First-principles data

DFT-r2SCAN predicts that orthorhombic TiGeO₄ in Pmmm has a modulus of elasticity in shear of 130 GPa and a Young's modulus (Y) of 330 GPa.
DFT-r2SCAN gives tetragonal CrFeRh in I4mm a modulus of elasticity in shear of 71.4 GPa, a Young's modulus (Y) of 187 GPa, a Poisson coefficient of 0.31, a crystal density of 8.71 g/cm^3, a B of 161 GPa and a Ranganathan–Ostoja-Starzewski anisotropy index of 2.4.
DFT-r2SCAN gives hexagonal LiTi₅Sb₃ in P6₃/mcm a modulus of elasticity in shear of 57 GPa and a Young's modulus (Y) of 144 GPa.
DFT-r2SCAN gives Mg5ZnGa6 in Immm a modulus of elasticity in shear of 24.1 GPa, a Young's modulus (Y) of 63.3 GPa, a Poisson coefficient of 0.32, a crystal density of 4.66 g/cm^3, a B of 56.8 GPa and a Ranganathan–Ostoja-Starzewski anisotropy index of 0.42.